First-principles data

Bi2Sb2C3H6Te5Cl2 (space group P-1, #2) by HSE06 with spin-orbit coupling -> spin splitting at the bottom of the conduction band with the HSE06 hybrid functional 0.000 meV, Eg (HSE06+SOC) 0.21 eV, spin splitting at the top of the valence band with the HSE06 hybrid functional 0.000 meV, linear-in-k spin-splitting parameter of the valence band edge from HSE06 0.00 eV Å, linear spin-splitting coefficient at the conduction band minimum (HSE06) 0.00 eV Å, direct–fundamental bandgap difference ΔEg in HSE06 with SOC 0.00 eV